Calculated properties

| Crystal | Space group | Method | Unit cell volume [Å³] | Number of formula units Z | Volume per atom [Å³] |
|---|---|---|---|---|---|
| NaLiTe2 | Pmma | r2SCAN+rVV10 | 230.0 | 2 | 28.75 |